[GGA-PBEsol] Ni5GaP in P4/mmm, no. 123, (100) plane strained biaxially by -1.6%: density of states N(E) averaged over approximately EF ± 0.2 eV = 0.180 states/eV per atom, E_strain = 6.077 meV per atom, mean in-plane stress σ∥ (positive = tensile) = -5.627 GPa
[r²SCAN] NbV3Cr4Al4(10-12) surface in P-3m1, no. 164: surface formation energy = 2.17 J/m^2
[DFT-LDA] TiRhCuSn in F-43m, no. 216: cell volume per atom = 14.7 Å3/atom
[r²SCAN] Zr3Fe4Si4(015) surface in Immm, no. 71: vacuum work function = 4.02 eV
[r²SCAN] LiPb2InO6 in R3, no. 146: energy above hull (E_hull) = 10 meV per atom, E_coh = 4.03 eV atom⁻¹, mass per unit volume = 8.19 g/cm3, E_form (SOC) = -1.311 eV atom⁻¹
[PBEsol+DMFT at 600 K with J = 0.2 eV] KSrRhNbO6 in Fdd2, j: 0.2, double counting: following, bands: pbesol, kelvin: 600: magnetic-ion share of the DMFT DOS at the gap edge where that share is smaller (0 if gapless or if a wide band sets the gap) = 0.00 %
[GGA-PBEsol] In2PbBr6 in R3, no. 146 (remark: without LO-TO splitting): ω_max(Γ) = 180 cm^-1
[HSE] BaSr3Cu2Co2O12 in Cmm2, no. 35: calculated Eg = 0.00 eV
[HSE] K2AgRhBr6 in P-3m1, no. 164: calculated minimum vertical gap between the valence and conduction bands = 2.35 eV, calculated band gap including spin-orbit coupling = 2.25 eV
[r²SCAN] Sc3MgO in Pm-3m, no. 221, neutral vacancy on the Mg sublattice (V_Mg), Mg-rich regime: formation energy of the unrelaxed defect = 2.98 eV, change in total magnetic moment = 0.1 Bohr magnetons
[r²SCAN] CaRu2SiC in Cmcm, no. 63: D(EF) = 0.66 per eV per atom
[r²SCAN] NiAs-type magnesium selenide: ionisation energy of a hydrogen-like donor = 28.0 meV, effective donor Bohr radius aD = 17.1 Å, total (electronic + ionic) dielectric constant ε0 for screening of a point charge = 14.9